Computed values

r²SCAN+rVV10 run on R-3m PtCoO2(01-12) on F-43m SiGe(110) (remark: this method failed a lab check: work of separation) finished: work of separation = 2.05 J/m²
r²SCAN+rVV10 run on TiB2(0001) [P6/mmm] on top of MoO2(100) [P4_2/mnm] finished: work of separation = 4.65 J/m², closest atomic contact across the interface = 1.94 Å, contact potential difference (CPD) = -1.41 eV
r²SCAN+rVV10 run on Ge(110) [Fd-3m] on top of Sr3GeO(100) [Pnma] finished: work of separation = 1.62 J/m², closest atomic contact across the interface = 2.34 Å, interfacial dipole energy = 2.58 eV
r²SCAN+rVV10 run on Cu(111) [Fm-3m] on top of LaCd(110) [Pm-3m], lattice match 2 finished: work of separation = 2.45 J/m², closest atomic contact across the interface = 2.58 Å, contact potential difference (CPD) = 1.53 eV